Task: estimate the r2SCAN result for ZrZnGa in P6_3/mmc, #194.
Answer: unit cell volume (Z = 2) 102.4 Å³